## CuMgScSe3 (space group Cmcm, no. 63)
r2SCAN shifted to the HSE06 gap results
theoretical absorption threshold measured from the band-gap energy: 0.18 eV
direct absorption edge (α = 10 μm⁻¹): 2.65 eV
direct contribution to the absorption coefficient at 589 nm: 2.9 per μm
theoretical maximum power conversion efficiency of a 0.5 μm thick solar cell from direct absorption: 24.6 %

## C14H13N3O3S (space group P21)
r2SCAN+rVV10 shifted to the HSE06 gap results
direct absorption edge (α = 1 μm⁻¹): 4.62 eV
theoretical absorption threshold measured from the band-gap energy: 0.19 eV
direct absorption edge (α = 10 μm⁻¹): 4.66 eV
direct contribution to the absorption coefficient at 589 nm: 0.00 per μm
theoretical maximum power conversion efficiency of a 0.5 μm thick solar cell from direct absorption: 0.0 %

## AgAu4Zn8 (space group Pmm2, no. 25)
r2SCAN results
theoretical Eg^SOC: 0.00 eV

## L21 Ni2MnIn, (1 0 0) slab, terminated by 2 Ni over MnIn and, on the other side, terminated by MnIn over 2 Ni
r2SCAN results
average surface energy: 1.90 J/m2
directionally averaged mean tensile surface stress f: 2.1 N/m

## amorphous Hf28La26Si23Ta23 oxide
r2SCAN results
remark: a learned potential made the glass
static dielectric constant: 16.434

## perovskite HgTiO3 (space group R-3c, no. 167)
r2SCAN results
hydrostatic pressure coefficient of the energy gap: 12.8 meV/GPa
theoretical hydrostatic deformation potential of the gap (dE_g/dlnV): -2.61 eV
theoretical logarithmic volume derivative of the minimum direct bandgap: -2.61 eV
bulk modulus B: 204 GPa

## Na4LaSc3Se8 (space group R-3m)
r2SCAN shifted to the HSE06 gap results
no(589 nm): 2.76
refractive index along the c axis at 589 nm: 2.49

## Sm3FeAlS7 (space group P63, no. 173), T = 300 K
r2SCAN results
κ_lat (a axis): 0.53 W/mK
lattice thermal conductivity along [010]: 0.53 W/mK
κL,c: 0.95 W/mK